{"formula": "monoclinic zirconium titanium selenide (ZrTiSe4)", "sg": "P2/m", "xc": "hybrid DFT (HSE06)", "theoretical smallest direct gap [eV]": 0.65}
{"formula": "monoclinic strontium europium neptunium oxide (SrEu2NpO6)", "sg": "C2/m", "xc": "DFT (r2SCAN)", "E_f [eV atom⁻¹]": -3.2}